formula, space group, system, theory, cell volume per atom [Å^3/atom]
γ-TiAl, P4/mmm, +2% uniaxial deformation along [110], PBEsol, 16
K(NO2)(SO4), P3, -, r2SCAN, 13
intermetallic NaLi2Ir, Fm-3m, -, LDA, 14
Ni3Y2S2 (nickel yttrium sulfide), R-3m, -, MACE-MPA-0 (machine-learned potential), 18